DFT results

- Mg3Ag12Cd3Al2 (space group R3): r2SCAN meta-GGA formation enthalpy -0.1 eV/atom
- SnS2O7 (space group No. 5): DFT (PBE) formation enthalpy -1.2 eV/atom
- ZrSi3O8 (space group No. 6): DFT (PBE) formation enthalpy -2.8 eV/atom
- Co2Cs3Cl9 (space group No. 164): r2SCAN+U+rVV10 formation enthalpy -1.4 eV/atom